| crystal | symmetry | theory | remark | magnetic moment per formula unit [μB] |
|---|---|---|---|---|
| rhombohedral CdCN2 | R-3m | r2SCANh | - | 0.00 |
| rhombohedral ScNiCr2O6 | R3 | LDA | not the ground state | 6.94 |